cubic FeO in Fm-3m; revTPSS (remark: other calculations of this phase find no net moment); net moment m per formula unit: 4.00 μ_B
VCrCo2Si2 in Pmn21; r2SCAN; net magnetic moment: 0.00 μB/formula unit
Li4Ag3Sb2 in P3m1; r2SCAN; total magnetic moment per formula unit: 0.00 μB
tetragonal PdNi2Tl in P4/mmm; BLYP (remark: another spin order may be lower); net moment per formula unit: 0.71 μB
inverse Heusler Fe2CoGa; PBE; total spin moment: 5.33 μB per formula unit
cubic LiGeSb in F-43m; r2SCAN; total magnetic moment: 0.00 μB/formula unit
orthorhombic Ba3Zn7O10 in Pmmm; r2SCAN; magnetic moment per formula unit: 0.00 μB
T′-phase Sm2CuO4; r2SCAN (remark: 4f moments left out); total spin moment: 0.00 μB per formula unit
trigonal CoAs2O6 in P-31m; r2SCAN (remark: other calculations of this phase find no net moment); net magnetic moment: 3.00 μB/formula unit
rhombohedral CoS2O6 in R-3; r2SCAN+U; magnetic moment: 0.00 μB per formula unit
hexagonal Ti4SnC3 in P63/mmc; r2SCAN; total spin moment: 0.00 μB per formula unit
tetragonal Pd5CdS in P4/mmm; r2SCAN; net moment m per formula unit: 0.00 μ_B
Tl2FeGaF7 in Imma; PBE+U (remark: another spin order may be lower); total spin moment: 4.00 μB/formula unit
monoclinic TlAlS2 in C2/c; r2SCAN; magnetic moment: 0.00 μB/formula unit
rhombohedral Na3Lu5Ag2O10 in R-3m; r2SCAN; net magnetic moment: 0.00 μB/formula unit
tetragonal CaCoAuSi2 in I-4m2; LDA (remark: another spin order may be lower); total spin moment: 0.7 μB/formula unit
orthorhombic Fe4Pd2Pt3 in Fmm2; HSE06 (remark: doubtful: the cells may differ in a second way, such as a distortion that only some of them made, so their differences needn't come from the stated change; another spin order may be lower); magnetic moment: 15.52 μB per formula unit
cubic HfCo4Pt in F-43m; PBEsol (remark: another spin order may be lower); magnetic moment: 5.51 μB per formula unit
orthorhombic Nb4Co3Ni5 in Amm2; mTASK (remark: another spin order may be lower); total magnetic moment: 11.19 μB per formula unit
UPd2Ga2 in I4/mmm; LDA; magnetic moment: 0.00 μB per formula unit
orthorhombic Na2ZnSn3 in Pmc21; r2SCAN; magnetic moment: 0.00 μB per formula unit
rhombohedral Cu8In6RhSnO16 in R-3m; r2SCAN; net moment: 0.00 μB/formula unit
tetragonal Ba13B66 in P4/mmm; r2SCAN+rVV10; magnetic moment: 0.00 μB/formula unit
trigonal Ca3SbTe in P3m1; r2SCAN+rVV10 (remark: the magnetic order is undecided); total spin moment per formula unit: 0.7 μB